With PBEsol+DMFT, we obtain for cubic titanium trialuminide (TiAl3) (-1.5% isotropic strain within the (001) plane) an electronic specific heat coefficient of 5.812 mJ/(mol K²).
Calculations on Ni2ZnSn4 (C2/m, #12) with PBEsol+DMFT yield an electronic specific heat coefficient of 6.671 mJ/(mol K²).
With PBEsol+DMFT, we obtain for the (10-10) surface of Sc3Pd2In3 (P-62m, #189) (6.4-Å-thick slab) an electronic specific heat coefficient of 23.584 mJ/(mol K²).
With PBEsol+DMFT, we obtain for the (10-10) surface of FeAl6Si2 (P-62m, #189) (5.8-Å-thick slab) an electronic specific heat coefficient of 14.679 mJ/(mol K²).
With PBEsol+DMFT, we obtain for Pd5InSe (P4/mmm) an electronic specific heat coefficient of 7.000 mJ/(mol K²).
Calculations on Sc4CoCu2Ga (R-3m) (+1.2% biaxial strain in the (10-10) plane) with PBEsol+DMFT yield an electronic specific heat coefficient of 11.224 mJ/(mol K²).
With PBEsol+DMFT, we obtain for Sc2RuSn (P4/mmm, #123) an electronic specific heat coefficient of 3.116 mJ/(mol K²).
With PBEsol+DMFT, we obtain for B19 MoPt (uniaxial strain ∥ [001]: -1%) an electronic specific heat coefficient of 4.330 mJ/(mol K²).
With PBEsol+DMFT, we obtain for NbRhSb (F-43m, #216) an electronic specific heat coefficient of 16.539 mJ/(mol K²).
Calculations on HfNiPb (Pnma, #62) with PBEsol+DMFT yield an electronic specific heat coefficient of 5.331 mJ/(mol K²).
Calculations on BaTiP2 (P4/nmm, #129) with PBEsol+DMFT yield an electronic specific heat coefficient of 0.864 mJ/(mol K²).
With PBEsol+DMFT, we obtain for dititanium oxide (Ti2O) (P42/mnm, #136) (at the lattice parameters of Zr2O) an electronic specific heat coefficient of 9.477 mJ/(mol K²).
Calculations on V4N2AsSb (P-6m2, #187) (at the lattice parameters of Ti4N2AsSb) with PBEsol+DMFT yield an electronic specific heat coefficient of 34.984 mJ/(mol K²).
With PBEsol+DMFT, we obtain for Hf6FeCo2N6 (Fmmm, #69) an electronic specific heat coefficient of 30.48 mJ/(mol K²).
Calculations on V3W5 (Im-3m) with PBEsol+DMFT yield an electronic specific heat coefficient of 10.480 mJ/(mol K²).
With PBEsol+DMFT, we obtain for Zr3NiO (Cmcm, #63) (-3% isotropic strain within the (001) plane) an electronic specific heat coefficient of 7.825 mJ/(mol K²).
With PBEsol+DMFT, we obtain for TiTa2VC3 (R3m, #160) an electronic specific heat coefficient of 14.357 mJ/(mol K²).
With PBEsol+DMFT, we obtain for the (001) surface of Ni4Al (Imma, #74) (5.9-Å-thick slab) an electronic specific heat coefficient of 54.55 mJ/(mol K²).
With PBEsol+DMFT, we obtain for Ni8Sb (I4/mmm, #139) an electronic specific heat coefficient of 73.107 mJ/(mol K²).
With PBEsol+DMFT, we obtain for Fe2IrAl3 (P4/mmm, #123) an electronic specific heat coefficient of 27.330 mJ/(mol K²).
With PBEsol+DMFT, we obtain for Ta5Mo2 (C2/m) an electronic specific heat coefficient of 14.882 mJ/(mol K²).
With PBEsol+DMFT, we obtain for Pd2Co8Ni (C2/m, #12) an electronic specific heat coefficient of 307.7 mJ/(mol K²).
With PBEsol+DMFT, we obtain for Ni7Sn (Fm-3m, #225) (at a pressure of 3 GPa) an electronic specific heat coefficient of 75.928 mJ/(mol K²).
With PBEsol+DMFT, we obtain for IrNi5 (Cmmm, #65) (-0.75% isotropic strain within the (010) plane) an electronic specific heat coefficient of 41.202 mJ/(mol K²).
With PBEsol+DMFT, we obtain for Hf8Ru3Pd (P4/mmm, #123) an electronic specific heat coefficient of 28.79 mJ/(mol K²).
With PBEsol+DMFT, we obtain for TaNb2Cr2Mo (Cmmm, #65) (-2.4% isotropic strain within the (010) plane) an electronic specific heat coefficient of 12.120 mJ/(mol K²).
With PBEsol+DMFT, we obtain for ordered CoAlSi0.5Ge0.5 (Imma, #74) an electronic specific heat coefficient of 5.463 mJ/(mol K²).
Calculations on ScNb2Al4 (I4/mmm, #139) with PBEsol+DMFT yield an electronic specific heat coefficient of 7.476 mJ/(mol K²).
Calculations on PdCuAsO (P4/nmm) with PBEsol+DMFT yield an electronic specific heat coefficient of 10.872 mJ/(mol K²).
With PBEsol+DMFT, we obtain for ZrNbCo4 (F-43m) an electronic specific heat coefficient of 31.788 mJ/(mol K²).
Calculations on TiTaCo4Pt2 (Pmm2, #25) with PBEsol+DMFT yield an electronic specific heat coefficient of 28.992 mJ/(mol K²).
Calculations on Sr2NiAuN (P4/mmm, #123) with PBEsol+DMFT yield an electronic specific heat coefficient of 2.905 mJ/(mol K²).